formula & symmetry & case & theory & remark & formation energy with Fermi level in mid gap [eV] \\
\hline
GeAsSe & C2/m & N substitutional on Se ($\mathrm{N_{Se}}$), defect formation energy minimized over growth conditions & r2SCAN+rVV10 with HSE06 band edges & - & 2.88 \\
Mg$_{2}$SrN$_{2}$ & P$\bar{3}$m1 & H at an interstitial site ($\mathrm{H_{i}}$), defect formation energy minimized over growth conditions & r2SCAN with HSE06 band edges & further charges may be stable & 0.80 \\
TiZrS$_{4}$ & C2/m & Ti vacancy defect ($\mathrm{Vac_{Ti}}$), defect formation energy minimized over growth conditions & r2SCAN+rVV10 with HSE06 band edges & further charges may be stable & 2.74 \\
BiI3 & P-31m & interstitial Cu, in the growth that favours it most & r2SCAN+rVV10 with HSE06 band edges & - & 0.78 \\
GaAlN2 & P3m1 & Si on Al's site, in the growth that favours it most & r2SCAN with HSE06 band edges & - & -0.17 \\
GaInZnO$_{4}$ & R3m & Bi substitutional on In ($\mathrm{Bi_{In}}$), defect formation energy minimized over growth conditions & r2SCAN with HSE06 band edges & further charges may be stable & 0.53 \\
MgIn2SnAs4 & I-42m & Mg on In's site, in the growth that favours it most & r2SCAN+rVV10 with HSE06 band edges & - & 0.54 \\
ZrMgN$_{2}$ & R$\bar{3}$m & Zr-on-Mg antisite defect ($\mathrm{Zr_{Mg}}$), defect formation energy minimized over growth conditions & r2SCAN with HSE06 band edges & - & -1.68 \\
Al$_{2}$InSb$_{3}$ & Cc & In-on-Al antisite defect ($\mathrm{In_{Al}}$), Wyck. 4a, frac. coords. 0.0 0.25 0.5, most defect-favoring growth limit & r2SCAN+rVV10 with HSE06 band edges & - & 0.02 \\
WO$_{8}$P$_{2}$ & C2/m & F substitutional on O ($\mathrm{F_{O}}$), Wyckoff position 4i (0.01, 0, 0.76), at the chemical potential limit that most favours the defect & r2SCAN+rVV10 with HSE06 band edges & further charges may be stable; Its formation energy is below zero at every Fermi level, so either the crystal takes up this defect in bulk, or a competing phase that would limit it isn't listed & -0.84 \\
Zr$_{3}$O$_{3}$N$_{2}$ & Cmcm & Zr self-interstitial ($\mathrm{Zr_{i}}$), defect formation energy minimized over growth conditions & r2SCAN with HSE06 band edges & further charges may be stable & 0.89 \\
Zn$_{5}$SeS$_{4}$ & I$\bar{4}$m2 & F substitutional on S ($\mathrm{F_{S}}$), 4f site at (0, 0.5, 0.05), at the chemical potential limit giving the lowest defect formation energy & r2SCAN with HSE06 band edges & - & 1.03 \\
kesterite SnZnCu$_{2}$Se$_{4}$ & - & Li substitutional on Zn ($\mathrm{Li_{Zn}}$), defect formation energy minimized over growth conditions & r2SCAN with HSE06 band edges & - & 0.31 \\
Sn$_{3}$CdCs$_{2}$Se$_{8}$ & P2$_{1}$2$_{1}$2$_{1}$ & N substitutional on Se ($\mathrm{N_{Se}}$), Wyck. 4a, frac. coords. 0.02 0.11 0.74, most defect-favoring growth limit & r2SCAN+rVV10 with HSE06 band edges & further charges may be stable & 3.46 \\
luzonite-type GaIn$_{3}$As$_{4}$ & P$\bar{4}$3m & C substitutional on As ($\mathrm{C_{As}}$), defect formation energy minimized over growth conditions & r2SCAN+rVV10 with HSE06 band edges & - & 2.40 \\
α-Bi2O3 & P21/c & Cl on O's site, site 4e at 0.27 0.55 0.37, in the growth that favours it most & r2SCAN with HSE06 band edges & further charges may be stable & 1.35 \\
Ag$_{3}$AsS$_{4}$ & Pmn2$_{1}$ & P substitutional on S ($\mathrm{P_{S}}$), Wyckoff position 4b at (0.23, 0.66, 0.58), most favourable chemical potential limit for the defect & r2SCAN with HSE06 band edges & further charges may be stable & 2.59 \\
MoO3-II & P21/m & interstitial Li, in equilibrium with the phases into which the crystal would decompose & r2SCAN+rVV10 with HSE06 band edges & further charges may be stable & -0.05 \\
Cd$_{3}$SiO$_{5}$ & P4/nmm & Si vacancy defect ($\mathrm{Vac_{Si}}$), defect formation energy minimized over growth conditions & r2SCAN with HSE06 band edges & further charges may be stable & 4.84 \\
Ba2YAlSe5 & P-1 & F on Se's site, site 2i at 0.01 0.76 0.51, in the growth that favours it most & r2SCAN+rVV10 with HSE06 band edges & - & 0.14 \\
CuCaP & P6$_{3}$/mmc & P vacancy defect ($\mathrm{Vac_{P}}$), defect formation energy minimized over growth conditions & r2SCAN with HSE06 band edges & further charges may be stable & 2.04 \\
Al$_{3}$InN$_{4}$ & Cm & N self-interstitial ($\mathrm{N_{i}}$), atomic chemical potentials pinned by the products of host decomposition & r2SCAN with HSE06 band edges & - & 3.50 \\
defect chalcopyrite Al$_{2}$CdTe$_{4}$ & I$\bar{4}$ & Te-on-Al antisite defect ($\mathrm{Te_{Al}}$), Wyckoff position 2b at (0, 0, 0.5), most favourable chemical potential limit for the defect & r2SCAN+rVV10 with HSE06 band edges & - & 1.51 \\
Bi$_{12}$SiO$_{20}$ & I23 & Eu substitutional on Bi ($\mathrm{Eu_{Bi}}$), defect formation energy minimized over growth conditions & r2SCAN with HSE06 band edges & - & 0.72 \\
Al$_{4}$BaO$_{7}$ & Pmn2$_{1}$ & Mg substitutional on Al ($\mathrm{Mg_{Al}}$), Wyckoff position 4b at (0.25, 0.18, 0.47), most favourable chemical potential limit for the defect & r2SCAN with HSE06 band edges & - & 0.76 \\
BiGa2S4 & P4/nnc & P on S's site, in the growth that favours it most & r2SCAN with HSE06 band edges & - & 0.75 \\
InSiSe3 & C2/m & Se vacancy, site 4i at 0.31 0 0.39, in the growth that favours it most & r2SCAN+rVV10 with HSE06 band edges & further charges may be stable; From another starting structure this defect rearranged the whole cell, so a lower form exists, its energies are upper limits, and its levels may be wrong & 1.31 \\
BiInS3 & P21/m & S vacancy, site 2e at 0.75 0.25 0.48, in the growth that favours it most & r2SCAN+rVV10 with HSE06 band edges & further charges may be stable & 0.87 \\
MgCd4Se5 & I-4 & Cd vacancy, in the growth that favours it most & r2SCAN+rVV10 with HSE06 band edges & - & 1.93 \\
Sr2ZnSi2O7 & P-421m & Si on Zn's site, in the growth that favours it most & r2SCAN with HSE06 band edges & further charges may be stable & -0.01 \\
KH$_{4}$F$_{5}$ & I4$_{1}$/a & Li at an interstitial site ($\mathrm{Li_{i}}$), defect formation energy minimized over growth conditions & r2SCAN with HSE06 band edges & further charges may be stable & 0.95 \\
orthorhombic BaNiO2 & Cmcm & interstitial H atom (H_i), Δμ at the growth limit of lowest defect ΔH_f & r2SCAN with HSE06 band edges & further charges may be stable & 1.35 \\